Simulation summary

We ran r²SCAN, harmonic, at constant volume on tetragonal Li2Cu4AlSi (No. 123) and found that its molar heat capacity at constant volume at 298 K (harmonic, r²SCAN) is 174.4 J/(mol K). We ran r²SCAN, harmonic, at constant volume on monoclinic SmNbO4 (No. 15) and found that its molar heat capacity at constant volume at 298 K (harmonic, r²SCAN) is 114.6 J/(mol K). We ran r²SCAN+rVV10, harmonic, at constant volume on hexagonal BaAuSb (No. 194) and found that its molar heat capacity at constant volume at 298 K (harmonic, r²SCAN) is 73.5 J/(mol K). When trigonal Sm3Ga5SiO14 (No. 143) (element: Sm) is calculated with r²SCAN, harmonic, at constant volume, the molar heat capacity at constant volume at 298 K (harmonic, r²SCAN) is 428 J/(mol K). When hexagonal AuBe55 (No. 174) (element: Au) is calculated with r²SCAN, harmonic, at constant volume, the molar heat capacity at constant volume at 298 K (harmonic, r²SCAN) is 879 J/(mol K). When Y2SbAs (R-3m) is calculated with r²SCAN+rVV10, harmonic, at constant volume, the molar heat capacity at constant volume at 298 K (harmonic, r²SCAN) is 96.0 J/(mol K). We ran r²SCAN+rVV10, harmonic, at constant volume on tetragonal TeO2 (No. 113) and found that its molar heat capacity at constant volume at 298 K (harmonic, r²SCAN) is 58.8 J/(mol K). In experiments on TeO2 (P41212), the heat capacity is 66.5 J/(mol K) (298 K). When Ca2Pd2Zn (Immm) (element: Zn) is calculated with r²SCAN, harmonic, at constant volume, the molar heat capacity at constant volume at 298 K (harmonic, r²SCAN) is 120.0 J/(mol K). When orthorhombic CsCuS (No. 63) (element: Cu) is calculated with r²SCAN, harmonic, at constant volume, the molar heat capacity at constant volume at 298 K (harmonic, r²SCAN) is 70.5 J/(mol K). We ran r²SCAN, harmonic, at constant volume on tetragonal Pt5SnP (No. 123) and found that its molar heat capacity at constant volume at 298 K (harmonic, r²SCAN) is 167.3 J/(mol K). When rhombohedral NaLaO2 (No. 166) (element: Na) is calculated with r²SCAN, harmonic, at constant volume, the molar heat capacity at constant volume at 298 K (harmonic, r²SCAN) is 88.8 J/(mol K). We ran r²SCAN, harmonic, at constant volume on orthorhombic TaNiGe (No. 62) (element: Ge) and found that its molar heat capacity at constant volume at 298 K (harmonic, r²SCAN) is 69.6 J/(mol K). We ran r²SCAN+rVV10, harmonic, at constant volume on tetragonal Li2ZnGeTe4 (No. 82) and found that its molar heat capacity at constant volume at 298 K (harmonic, r²SCAN) is 185.6 J/(mol K). We ran r²SCAN, harmonic, at constant volume on orthorhombic WNiB2 (No. 51) and found that its molar heat capacity at constant volume at 298 K (harmonic, r²SCAN) is 74.4 J/(mol K). When orthorhombic Li8Ca3MgF16 (No. 25) is calculated with r²SCAN, harmonic, at constant volume, the molar heat capacity at constant volume at 298 K (harmonic, r²SCAN) is 571 J/(mol K). We ran r²SCAN, harmonic, at constant volume on orthorhombic ScNiSi3 (No. 65) (element: Ni) and found that its molar heat capacity at constant volume at 298 K (harmonic, r²SCAN) is 107.0 J/(mol K).